Simulation summary

When Mg2AsN3 (Cmc21) is calculated with DFT-LDA, the unit cell volume (Z = 4) is 281.8 Å³.
We ran r²SCAN on Y3IrO (Cmcm) and found that its unit cell volume (Z = 4) is 406.4 Å³.
When ZrMo2SiC4 (P3m1) is calculated with PET-OMat-S (machine-learned potential), the unit cell volume (Z = 1) is 104.1 Å³.
We ran r²SCAN on BaMg3PbBiF (P4/nmm) and found that its unit cell volume is 374.4 Å³ and its number of formula units Z is 2.